Computed values

At the r2SCAN+rVV10 level, orthorhombic MgPb2As2 in Cmc2_1 shows an energy above hull of 55 meV/atom, a cohesive energy of 3.10 eV/atom, a density of 7.21 g/cm³ and a formation energy with spin-orbit coupling of -0.231 eV/atom.